- C15 Cr5 Y12 [P-62m]: r²SCAN net moment 0.00 μB/formula unit